First-principles data

GeGa2Te4 in I-4m2 by GGA-PBEsol => unit-cell volume 369.9 Å³, number of formula units Z 2
ZrCl2 in P63/mmc by r2SCAN+D4 => unit-cell volume 131.4 Å³, number of formula units Z 2
tetragonal Zr-Pd-Zn compound Zr$_{6}$Pd$_{2}$Zn in I4/mmm by r²SCAN => unit-cell volume (18 atoms) 361.6 Å³
rock-salt zinc oxide by r²SCAN => conventional cell volume (8 atoms) 77.68 Å³
AuIn3Sr4N4 in I4mm, no. 107 by r²SCAN => cell volume (24 atoms) 483.3 Å³
B2O3 in P2 by r²SCAN => unit cell volume (20 atoms) 242.0 Å³
ZrTe5 in Cmcm by r2SCAN+rVV10 => unit cell volume (24 atoms) 813.6 Å³
CaCuAu in C2/m by r²SCAN => unit cell volume (Z = 4) 241.6 Å³
cubic manganese gold sulfide Mn$_{4}$AuS$_{8}$ in F-43m by r²SCAN => volume of the conventional unit cell 984.4 Å³, number of atoms in the cell 52, volume per atom 18.93 Å³
monoclinic Al$_{6}$CON$_{4}$ in P2$_{1}$ by HSEsol => cell volume 251.5 Å³, number of formula units Z 2
hexagonal indium gallium aluminum selenide In$_{2}$GaAlSe$_{6}$ in P-6m2 by GGA-PBE => cell volume 254.6 Å³, number of formula units Z 1
hexagonal lithium nickel nitride LiNiN in P-6m2 by GGA-PBEsol => unit cell volume (Z = 1) 37.11 Å³
rhombohedral lanthanum lead hafnium oxide La$_{2}$PbHfO$_{6}$ in R-3 by MACE-MPA-0 (machine-learned potential) => conventional cell volume (hexagonal axes) 500.6 Å³, number of formula units Z 3, volume per atom 16.69 Å³
fcc lithium by MS2 => unit-cell volume 79.79 Å³, number of atoms in the cell 4, volume per atom 19.95 Å³
tetragonal gallium bismuth antimonide Ga$_{2}$BiSb in P-4m2 by GGA-PBEsol => cell volume V 120.3 Å³, number of atoms in the cell 4, volume per atom 30.08 Å³
Sc3LiAl2 in P4/mmm by HSE => cell volume V (Z = 1) 119.3 Å³
cubic Pd-Zn compound Pd$_{3}$Zn in Pm-3m by r²SCAN => volume of the unit cell (Z = 1) 58.08 Å³
rhombohedral aluminum sulfide in R-3c by PET-MAD-S 1.6 (machine-learned potential) => unit-cell volume (hexagonal axes) 518.3 Å³, number of formula units Z 6
trigonal MgCdSSe in P3m1 by MACE-MPA-0+D3(BJ) (machine-learned potential) => cell volume 102.6 Å³, number of formula units Z 1
trigonal potassium iron cobalt arsenide K$_{3}$Fe$_{2}$Co$_{10}$As$_{36}$ in P-3 by GGA-PBEsol => unit cell volume (Z = 1) 836.4 Å³
TiSn2O6 in P-31m by GGA-PBEsol => cell volume 101.8 Å³, number of atoms in the cell 9
hexagonal lanthanum iron gallium germanide La$_{3}$FeGa$_{3}$Ge$_{2}$ in P-62m by GGA-PBEsol => cell volume V (9 atoms) 189.8 Å³
orthorhombic Li$_{2}$VO$_{2}$N in Cmcm by r2SCAN+rVV10 => cell volume V 264.5 Å³, number of atoms in the cell 24
monoclinic KH$_{2}$PO$_{3}$Se in Cm by GGA-PBEsol => conventional cell volume (Z = 2) 235.9 Å³, volume per atom 14.74 Å³